Calculations on CoFe$_{3}$Rh$_{4}$ (P4/mmm, #123) with r2SCAN yield a volume of the unit cell of 106.6 Å³, a number of formula units Z of 1 and a volume per atom of 13.33 Å³.